Crystal & Symmetry & System & Functional & Result \\
\hline
orthorhombic CaGd₂O₄ & Pnma & at 300 K & r2SCAN & median v_g (heat carriers, highest-κ direction) 1.9 km s⁻¹; median lifetime of heat-carrying phonons along the direction of highest thermal conductivity 2.1 ps \\
orthorhombic GeO & Pmn2₁ & at 300 K & r2SCAN+rVV10 & median group velocity v_g of the heat carriers in the most thermally resistive direction 1.3 km s⁻¹; median lifetime of the phonons responsible for heat conduction along the hardest heat-flow direction 30 ps \\
Sr2Bi2Se5 & P-3m1 & at 300 K & r2SCAN+rVV10 & median group velocity v_g of the heat carriers in the most thermally resistive direction 0.87 km s⁻¹; median lifetime of the phonons responsible for heat conduction along the hardest heat-flow direction 43 ps \\
monoclinic Nb₂Te₃ & C2/m & at 600 K & r2SCAN+rVV10 & median v_g (heat carriers, highest-κ direction) 1.6 km s⁻¹; median lifetime of heat-carrying phonons along the direction of highest thermal conductivity 3.9 ps \\
AgMg(CO3)2 & P-1 & at 600 K & r2SCAN & median v_g (heat carriers, highest-κ direction) 2.4 km s⁻¹; median lifetime of heat-carrying phonons along the direction of highest thermal conductivity 2.6 ps \\
orthorhombic O₅Ta₂ & Pmmn & at 600 K & r2SCAN & median v_g (heat carriers, highest-κ direction) 4.7 km s⁻¹; median lifetime of heat-carrying phonons along the direction of highest thermal conductivity 0.89 ps \\
monoclinic GeSSe & P2₁/c & at 600 K & r2SCAN+rVV10 & median group velocity v_g of the heat carriers in the most thermally resistive direction 0.98 km s⁻¹; median lifetime of the phonons responsible for heat conduction along the hardest heat-flow direction 9.2 ps \\
rhombohedral NaS₂Tb & R3̄m & at 300 K & r2SCAN & median group velocity v_g of the heat carriers in the most thermally resistive direction 2.0 km s⁻¹; median lifetime of the phonons responsible for heat conduction along the hardest heat-flow direction 33 ps \\